DFT results

Q: What does r²SCAN+U give for Cr2P5O15 in P2/c?
A: The electron effective mass at 27° from [101] is 6.0 mₑ and the electron effective mass m<sub>e</sub>* along the b direction is 7.5 mₑ.

Task: estimate the r2SCAN result for Ag3In3SnS8 in R-3m.
Answer: in-plane electron effective mass m*<sub>ab</sub> 0.36 mₑ and c-axis electron effective mass 0.53 mₑ

Task: estimate the r2SCAN result for zinc aluminum selenide in P-42m, #111.
Answer: in-plane electron effective mass m*<sub>ab</sub> 0.24 mₑ and c-axis electron effective mass 0.19 mₑ

Q: What does r²SCAN+rVV10 give for C<sub>11</sub>H<sub>14</sub>N<sub>2</sub>OS in P-1, #2?
A: The electron effective mass at 9° from [1−10] is 2.0 mₑ, the electron effective mass at 8° from [110] is 9.1 mₑ and the m<sub>e</sub>* at 5° from the ab-plane normal is 32 mₑ.

Task: estimate the r²SCAN+rVV10 result for I4 Li1 Y1 in C2/m, #12.
Answer: electron effective mass m<sub>e</sub>* along the b direction 0.34 mₑ

Q: What does r2SCAN give for Mg1 Nb2 S4 in Pnnm, #58?
A: The electron effective mass m<sub>e</sub>* along the b direction is 0.46 mₑ, the electron effective mass along a is 0.84 mₑ and the c-axis electron effective mass is 0.90 mₑ.

Q: What does r²SCAN+U give for Ba2 O6 Sc1 W1 in C2/m, #12?
A: The electron effective mass in a direction tilted 5 degrees from the a axis is 1.3 mₑ, the m<sub>e</sub>* at 5° from the ab-plane normal is 2.6 mₑ and the electron effective mass m<sub>e</sub>* along the b direction is 3.6 mₑ.

Task: estimate the r²SCAN+U result for KFeCr2O8 in P-3.
Answer: in-plane electron effective mass m*<sub>ab</sub> 2.1 mₑ and c-axis electron effective mass 47 mₑ

Task: estimate the r2SCAN result for HfTiCo2Sb2 in Pm.
Answer: m<sub>e</sub>* at 4° from the ab-plane normal 1.6 mₑ, electron effective mass in a direction tilted 4 degrees from the a axis 1.7 mₑ and electron effective mass m<sub>e</sub>* along the b direction 1.7 mₑ

Q: What does r2SCAN give for Be1 H3 Rb1 in P2<sub>1</sub>/c, #14?
A: The electron effective mass m<sub>e</sub>* along the b direction is 0.41 mₑ, the c-axis electron effective mass is 1.3 mₑ and the conduction-band effective mass along the bc-plane normal is 7.1 mₑ.

Task: estimate the r²SCAN+U+rVV10 result for Ca1 Cl6 Pb1 V1 in P-31c, #163.
Answer: in-plane electron effective mass m*<sub>ab</sub> 1.6 mₑ and c-axis electron effective mass 0.97 mₑ

Q: What does r²SCAN+rVV10 give for Br8 Cu2 K1 Os1 in P-1, #2?
A: The electron effective mass at 3° from [111] is 0.99 mₑ and the electron effective mass at 17° from the b axis is 1.7 mₑ.

Task: estimate the r2SCAN result for Fe1 N3 Pu1 Sr1 in P2<sub>1</sub>/m, #11.
Answer: electron effective mass m<sub>e</sub>* along the b direction 3.0 mₑ and c-axis electron effective mass 19 mₑ

Task: estimate the r²SCAN+rVV10 result for TlCu2HfBr8 in P-1.
Answer: electron effective mass at 3° from the b axis 1.8 mₑ, electron effective mass at 13° from [10−1] 8.1 mₑ and electron effective mass at 25° from [1−11] 21 mₑ

Task: estimate the r2SCAN result for Hf1 K2 O8 P2 in P-3, #147.
Answer: in-plane electron effective mass m*<sub>ab</sub> 0.63 mₑ and c-axis electron effective mass 0.69 mₑ

Task: estimate the r²SCAN+rVV10 result for C20H24N2O6S2 in P-1.
Answer: m<sub>e</sub>* at 5° from the (010) plane normal 2.8 mₑ, electron effective mass in a direction tilted 5 degrees from the a axis 3.5 mₑ and electron m* at 5° relative to the c axis 14 mₑ